* Lu2Te5O13 (space group P-1): DFT-HSE06 calculated E_g 4.16 eV
* GaBPAs (space group R3m, #160), +2.4% (0001) biaxial strain: evGW0@r²SCAN calculated E_g 1.69 eV
* TlPu(AsO4)2 (space group C2/m, #12): r²SCAN+U calculated E_g 1.22 eV
* Sr2ZnAsP (space group Cmc21): DFT-HSE06 calculated E_g 1.25 eV
* Cs2CeO3 (space group Cmc21): DFT-HSE06 calculated E_g 4.01 eV
* V5Mo2 (space group C2/m, #12), (100)-oriented surface, t_film = 9.0 Å: DFT-HSE06 calculated E_g 0.00 eV
* beta-GeS2 (space group P21/c), on the r2SCAN+rVV10 structure: G₀W₀@HSE06 calculated E_g 4.35 eV; vs experimental value: GeS2 (phase not stated): band gap 3.4 eV
* Rb2AgCrCl6 (space group P-3m1, #164): DFT-HSE06 calculated E_g 3.28 eV
* Ba3AlSb3 (space group Cmce): r²SCAN+rVV10 calculated E_g 0.72 eV
* C16H20N8O8Zn (space group P-1, #2): DFT-HSE06 calculated E_g 3.91 eV
* Tl2AgCrS4 (space group C2/c): DFT-HSE06 calculated E_g 0.23 eV
* TiNb2 (space group Cmcm), -1% biaxial strain in the (100) plane: DFT-HSE06 calculated E_g 0.00 eV
* MgCd2Se3 (space group Cc, #9): DD-RSH-CAM with spin-orbit coupling calculated E_g 2.67 eV
* YSi2TaO8 (space group I-4m2, #119): DFT-PBEsol calculated E_g 3.48 eV
* CuMgMn4O8 (space group P1, #1): DFT-HSE06 calculated E_g 1.69 eV
* MgLa2HfO6 (space group R-3): RS-DDH calculated E_g 6.79 eV